Computed values

- γ-MoC (P-6m2): r²SCAN charge-current spin polarization Pj (majority spin positive) 0.00 %, lowest plasma frequency ωp along any direction 3.90 eV, largest principal value of the plasma frequency tensor 4.39 eV, resistivity–MFP product 17.2 10⁻¹⁶ Ω m², ρ0λ along the optimal transport axis 15.9 10⁻¹⁶ Ω m², resistivity × electron MFP, worst axis 20.6 10⁻¹⁶ Ω m²